Calculated properties

At the r2SCAN shifted to the HSE06 gap with spin–orbit coupling level, Bi3SBr7 [P3m1] shows a calculated onset above band gap of 0.14 eV, an onset of direct absorption at 10 per μm of 2.59 eV, a direct absorption at 589 nm of 0.00 per μm and an efficiency of an ideal solar cell 0.5 μm thick by direct absorption of 14.3 %. At the r2SCAN shifted to the HSE06 gap level, Sr6Ir(CN2)2N3 [P21212, No. 18] shows a calculated onset above band gap of 0.00 eV, an onset of direct absorption at 10 per μm of 1.77 eV, a direct absorption at 589 nm of 4.8 per μm and an efficiency of an ideal solar cell 0.5 μm thick by direct absorption of 28.1 %. At the r2SCAN+rVV10 shifted to the HSE06 gap level, BaLa2Te4 [Cmcm] shows a calculated onset above band gap of 0.58 eV, an onset of direct absorption at 10 per μm of 2.58 eV, a direct absorption at 589 nm of 1.8 per μm and an efficiency of an ideal solar cell 0.5 μm thick by direct absorption of 17.0 %. At the r2SCAN+rVV10 shifted to the HSE06 gap level, C10H8Br2N2Pb [C2/c, No. 15] shows a calculated onset above band gap of 0.39 eV, an onset of direct absorption at 10 per μm of 4.03 eV, a direct absorption at 589 nm of 0.00 per μm and an efficiency of an ideal solar cell 0.5 μm thick by direct absorption of 3.8 %. According to r2SCAN shifted to the HSE06 gap, SrTm2S4 [Pnma, No. 62] (remark: 4f levels left out) has a calculated onset above band gap of 0.84 eV, an onset of direct absorption at 10 per μm of 4.14 eV, a direct absorption at 589 nm of 0.00 per μm and an efficiency of an ideal solar cell 0.5 μm thick by direct absorption of 1.5 %. According to r2SCAN shifted to the HSE06 gap, Mg3HgO4 [Cmmm] has a calculated onset above band gap of 0.93 eV, an onset of direct absorption at 10 per μm of 3.83 eV, a direct absorption at 589 nm of 0.00 per μm and an efficiency of an ideal solar cell 0.5 μm thick by direct absorption of 3.7 %. At the r2SCAN+rVV10 shifted to the HSE06 gap level, Na3PmDy2Te6 [C2/m] (remark: 4f levels left out) shows a calculated onset above band gap of 1.06 eV, an onset of direct absorption at 10 per μm of 2.88 eV, a direct absorption at 589 nm of 0.00 per μm and an efficiency of an ideal solar cell 0.5 μm thick by direct absorption of 4.3 %. According to r2SCAN+rVV10 shifted to the HSE06 gap, KOsOCl4 [C2/m, No. 12] has a calculated onset above band gap of 0.01 eV, an onset of direct absorption at 10 per μm of 2.24 eV and an efficiency of an ideal solar cell 0.5 μm thick by direct absorption of 27.5 %. According to r2SCAN shifted to the HSE06 gap with spin–orbit coupling, BiSe2 [C2/m, No. 12] has a calculated onset above band gap of 0.18 eV, an onset of direct absorption at 10 per μm of 1.57 eV, a direct absorption at 589 nm of 23 per μm and an efficiency of an ideal solar cell 0.5 μm thick by direct absorption of 26.4 %.